rev-vdW-DF2 predicts that Br1 N1 Ti1 (No. 166) has an electron band mass of 1.36 mₑ.

r2SCAN meta-GGA predicts that B2 Li2 O10 Sc2 Te1 (No. 14) has a crystallographic density D$_x$ of 3.92 g/cm³, a ΔE vs. competing phases of 39 meV per atom and an E$_{coh}$ per atom of 5.79 eV/atom.

r2SCAN+rVV10 with HSE06 band edges gives W(110) on ZnO(11−20) (wurtzite structure) an n-type barrier height of -0.17 eV. As measured, W on ZnO has a Schottky barrier for electrons of 0.49 eV ((0001) face, UV ozone cleaned, air exposed; ideality factor 3.2, I-V).

r2SCAN+rVV10 gives TaMoSe2S2 (P-6m2) a DOS at the Fermi level of 0.38 per eV per atom.

r2SCAN with HSE06 band edges predicts that InAs (110) with a Ti$_2$AlC overlayer (remark: this method failed a lab check: a barrier's change between two contacts on one III–V crystal; this method failed a lab check: a barrier's change between two nitrides or other such compounds on Si or Ge) has an n-type barrier height of -0.754 eV and a p-type barrier height of 1.00 eV.

r2SCAN meta-GGA gives Be3 Hg5 S6 Se2 (No. 156) (remark: without LO-TO splitting) a highest Γ-point phonon frequency of 637 1/cm.

r2SCAN+rVV10 gives Al1 Te1 (No. 164) a 3p-projected electron count per Al site in the occupied bands of 1.9, a 5s-projected electron count per Te site in the occupied bands of 1.7, a centre of gravity of the occupied Te 5s states with respect to the top of the valence band of -11.65 eV, a 5p-projected electron count per Te site in the occupied bands of 4.3 and a centre of gravity of the occupied Te 5p states with respect to the top of the valence band of -3.16 eV.

DFT (PBEsol) gives Pd1 S1 (11-20) (No. 194) (slab thickness = 7.2 Å) a calculated E$_g$ of 0.0 eV. When Pd1 S1 (P42/m) is measured, the band gap is 1.6 eV (approximate, n-type).

r2SCAN meta-GGA gives Pt3AuZn4 (P4/mmm) (+1.5% uniaxial strain along [100], other dimensions held) a mean distance to the closest neighbouring atom of 2.679 Å, a minimum first-shell coordination distance d$_{min}$ of Zn of 2.653 Å and a longest Zn bond length in the first coordination shell of 2.915 Å.

r2SCAN meta-GGA predicts that Al2 Sc2 Zr1 (No. 63) has an elastic constant C$_{44}$ of 41.5 GPa, an elastic constant C$_{55}$ of 93.6 GPa and an elastic constant C$_{66}$ of 74.1 GPa.

r2SCAN meta-GGA predicts that O8 Sc1 V2 Y1 (No. 82) ((001) in-plane biaxial strain of +0.75%) (remark: without LO-TO splitting) has a highest Γ-point phonon frequency of 835 1/cm.

DFT-LDA gives ordered In$_{0.5}$Ga$_{0.25}$Al$_{0.25}$Sb (No. 82) a θ$_D$ from elastic constants of 237.5 K.

r2SCAN + SOC gives Ag1 B1 Hg2 Se4 (No. 82) (remark: The undoped crystal's own electrons and holes change the coefficient by 10 μV/K or more up to 10¹⁸ per cm³ at 300 K, up to 10¹⁹ at 600 K and up to 10²⁰ at 900 K, and the second set's often at heavier doping and lower temperature too. Those values, of which some even have their sign reversed, hang on the gap, and on giving electrons and holes the same relaxation time. r2SCAN usually makes a gap too narrow. HSE06 gives these bands a gap of 0.59 eV) an undoped electrical conductivity over relaxation time at 300 K of 0.15 ×10¹⁸ per Ω m s, an undoped electrical conductivity over relaxation time at 600 K of 0.85 ×10¹⁸ per Ω m s and an undoped electrical conductivity over relaxation time at 900 K of 2.1 ×10¹⁸ per Ω m s.

r2SCAN+rVV10 predicts that K2 Np1 Sc2 Se6 (No. 12) has a K$_0$ of 35 GPa.

r2SCAN meta-GGA predicts that the (11-20) surface of Yb3AuIn3Ge2 (P-62m) (ending in half a plane of In over AuGe2) has a WF of 4.3 eV.

r2SCAN meta-GGA gives Ge3 Ir4 La4 (No. 15) a mean net atomic charge of La from Bader analysis of 1.46 e, a mean net atomic charge of Ir from Bader analysis of -1.32 e and a mean net atomic charge of Ge from Bader analysis of -0.19 e.

r2SCAN+rVV10 predicts that CsLaCl4 (Pnma) has a formation energy of -2.7 eV/atom.

r2SCAN+rVV10 with HSE06 band edges predicts that I-4 Ni3P(110) on Fm-3m GeTe(100) (remark: this method failed a lab check: a barrier's change between two metals on one substrate) has an n-type barrier height of 0.33 eV and a p-type barrier height of -0.04 eV.

HSE06 + SOC predicts that In2 P2 Sr1 (No. 166) has an intrinsic thermopower at 600 K of -180 μV K⁻¹ and an intrinsic thermopower at 900 K of -79 μV K⁻¹.

r2SCAN meta-GGA predicts that Ni2 Sb2 Sc1 (No. 129) has a mean net atomic charge of Sc from Bader analysis of 1.59 e, a mean net atomic charge of Ni from Bader analysis of -0.49 e and a mean net atomic charge of Sb from Bader analysis of -0.31 e.

PBEsol + SOC predicts that As1 Sb3 Zr5 (No. 193) has an energy below which phonons contribute half of the electrical resistivity at 77 K of 14 meV.

HSE06 hybrid DFT gives Ga2 Pb2 S5 (No. 33) a calculated direct gap E$_g$^dir of 2.71 eV.

r2SCAN meta-GGA gives B2 NiAl (No. 221) (under +6.75% shear between [001] and [110]) a minimum optical phonon frequency ω$_{min}$ at the Γ point (imaginary modes negative) of 265.1 1/cm.

rev-vdW-DF2 predicts that Sc2 Sn1 Te4 (No. 119) has a volume per atom of 31 Å3/atom.

rSCAN predicts that ordered In$_{0.25}$Al$_{0.75}$As$_{0.875}$P$_{0.125}$ (No. 156) (remark: doubtful: it includes the strain energy of another functional's geometry) has a formation energy of -0.6 eV/atom.

r2SCAN, against HSE06's band edges predicts that an O interstitial ($\mathrm{O_{i}}$) in o-Zr$_3$N$_4$ has an acceptor ionization energy of 0.98 eV and an ionization energy of the deepest defect level, measured from the nearer band edge of 0.98 eV.

r2SCAN meta-GGA gives Dy1 O8 Rb1 W2 (No. 164) a valence-band separation E$_{v1}$ − E$_{v2}$ of 0.00 eV.

r2SCAN shifted to the HSE06 gap predicts that AgBiSeF2 (Cmcm) has a n$_a$(589 nm) of 2.53, a refractive index along the b axis at 589 nm of 2.56 and a c-axis refractive index at 589 nm of 2.23.

r2SCAN+rVV10 predicts that 2H-MoS$_2$ (No. 194) (T = 300 K) has a median velocity of phonons carrying heat along the best-conducting direction of 3.4 km/s and a median lifetime of the phonons responsible for heat conduction along the easiest heat-flow direction of 29 ps.

r2SCAN meta-GGA gives Eu1 F6 Fr2 K1 (No. 225) a net magnetization of 0.6 μB per atom.

r2SCAN meta-GGA gives Ca1 Ga1 La1 (No. 63) a reflectance dip wavelength of 550 nm and a reflectivity at the dip wavelength of 50 %.

HSE06 hybrid DFT predicts that S1 Ta2 (No. 57) has a calculated band gap with SOC of 0.00 eV.